DFT results

With r²SCAN, we obtain for Dy3Ir4Ge13 (Pm-3n) a density of electronic states at εF of 0.34 per eV per atom. Calculations on Hf2Cu (C2/m) with r²SCAN yield a density of electronic states at εF of 0.81 per eV per atom. Calculations on YbS2 (P-1) with r²SCAN yield a density of electronic states at εF of 1.29 per eV per atom. Calculations on Sc6AuGa5 (Cmmm) with r²SCAN yield a density of electronic states at εF of 0.58 per eV per atom.